Computed values

α-O3U (P-3m1, no. 164), (10-10)-oriented surface, film thickness 13.0 Å / r2SCAN+D3(BJ) / surface energy per unit area: 0.89 J/m²
B26LiN26 (R-3, no. 148) / r2SCAN+D4 / E_exf: 27.4 meV Å⁻² / exfoliation energy E_exf (dispersion term omitted): 11.9 meV Å⁻²
BaCu2O10SrY4 (Pmc2_1, no. 26) / DFT (r2SCAN) / me* along a: 10 m_e / electron m* (∥ c): 18 m_e
AgCa8Ir2 (Cm, no. 8) / DFT (r2SCAN) / number of electrons in occupied 5d states per Ir atom: 8.9 / occupied Ir 5d band center relative to the Fermi level: -1.95 eV / number of electrons in occupied 4d states per Ag atom: 9.9 / occupied Ag 4d band center relative to the Fermi level: -4.78 eV
MoPtTa6 (I4/mmm, no. 139) / DFT (r2SCAN) / single-crystal elastic constant C11: 364 GPa / single-crystal elastic constant C12: 164 GPa / single-crystal elastic constant C13: 179 GPa / single-crystal elastic constant C33: 302 GPa / single-crystal elastic constant C44: 114 GPa / single-crystal elastic constant C66: 73.8 GPa
N5OZr6 (C2/m, no. 12) / DFT (r2SCAN) / Drude plasma energy ħΩ_p: 6.11 eV / root mean square (RMS) electron velocity on the Fermi surface: 6.94 ×10⁵ m/s / figure of merit ρ0λ: 9.73 ×10⁻¹⁶ Ω m² / lowest Drude plasma frequency: 5.56 eV / ωp,max: 6.46 eV / electrical resistivity times electron mean free path (ρ·λ) for transport along the best axis: 8.92 ×10⁻¹⁶ Ω m²
Sr5Ta2O10 (Cmc21) / r2SCANh / calculated bandgap: 4.51 eV
Sr2CuO4 (I4/mmm), double counting: fixed, bands: r2scan, kelvin: 600 / r2SCAN+DMFT at 600 K with a fixed double counting / minimum of the magnetic-ion character at the VBM and at the CBM (DMFT, 0 if gapless or if the gap is set by a wide band): 0.00 %
CsRbCa2As2 (P4mm) / r2SCAN+rVV10 / calculated bandgap: 1.79 eV
CsCl-type AuTm / r2SCAN0 / lattice parameter along the a axis: 3.518 Å; vs experiment: a = 3.516 Å (CsCl type, 298 K)
As6O24SSr10 (P-3, no. 147) / DFT (r2SCAN) / E_above_hull: 0.0 meV/atom / cohesive energy Ec: 5.12 eV per atom / ρ: 4.46 g/cm3
F2K3NaO6P2 (P-3m1, no. 164) / DFT (r2SCAN) / E_above_hull: 0.0 meV/atom / cohesive energy Ec: 4.70 eV per atom / ρ: 2.67 g/cm3
BaO6PdSe2 (C2/c, no. 15) / AM05 / calculated minimum direct energy gap: 1.975 eV
Cs3CoO3 (Cmcm) / r2SCAN+U+rVV10 / total magnetic moment per atom: 0.00 μB per atom
Pd4AgSn (C2/m) / DFT (r2SCAN) / resistivity–mean free path product along the worst axis: 12.3 ×10⁻¹⁶ Ω m²
V4CoNi3Si4 (Pmm2) / r2SCAN+rVV10 / near-Fermi-level density of states (DOS, window half-width ≈ 0.4 eV): 0.567 states/eV per atom
beta-B4O7Sn, H at an interstitial site, at the allowed chemical potentials that minimize its formation energy / r2SCAN with HSE06 band edges / formation energy in the +1 charge state with the Fermi level at the valence band maximum: -0.77 eV / formation energy in the -1 charge state with the Fermi level at the valence band maximum: 5.81 eV
ordered GaAs0.875P0.125 (F-43m, no. 216) / r2SCAN + SOC / Seebeck coefficient α at 600 K without doping: -572 μV K⁻¹ / Seebeck coefficient α at 900 K without doping: -357 μV K⁻¹
C12H14N4S2 (P-1, no. 2) / r2SCAN+rVV10 shifted to the HSE06 gap / refractive index extrapolated to infinite wavelength: 1.80 / electronic dielectric constant: 3.22 / RI at 589 nm: 1.84 / Δn(λ → ∞): 0.411 / birefringence at 589 nm: 0.467 / Abbe's number: 23
WTe2 (P-6m2) / r2SCAN + SOC (remark: The undoped crystal's own electrons and holes change the coefficient by 10 μV/K or more up to 10¹⁹ per cm³ at 900 K, and the second set's often at heavier doping and lower temperature too. Those values hang on the gap, and on giving electrons and holes the same relaxation time. r2SCAN usually makes a gap too narrow. HSE06 gives these bands a gap of 0.97 eV) / a-axis electrical conductivity per relaxation time σ/τ of the undoped material at 600 K: 0.0066 ×10¹⁸ per Ω m s / a-axis electrical conductivity per relaxation time σ/τ of the undoped material at 900 K: 0.16 ×10¹⁸ per Ω m s
N2Si2Sn (Cmc2_1, no. 36), (100)-oriented surface / DFT (r2SCAN) (remark: may be polar) / surface energy per unit area: 1.70 J/m²
amorphous Zr24.3Si9O66.7 / r2SCAN+rVV10 (remark: a learned potential made the glass) / minimum thermal conductivity at room temperature (Cahill-Pohl model): 1.1 W/m·K / Cahill-Pohl minimum thermal conductivity at high temperature: 1.3 W/m·K / longitudinal elastic wave speed: 6.04 km s⁻¹ / S-wave velocity: 3.17 km s⁻¹
Ni2In3(01-11) (P-3m1) on a Ta2Se(001) (P4/nmm) substrate / r2SCAN+rVV10 / work of separation per unit area: 0.70 J/m² / shortest film–substrate distance: 2.47 Å / work function of Ni2In3 minus that of Ta2Se: 0.56 eV
Cr3GaMn2Se8 (R-3m, no. 166) / DFT (r2SCAN) / E_above_hull: 32 meV/atom / cohesive energy Ec: 3.70 eV per atom / ρ: 5.27 g/cm3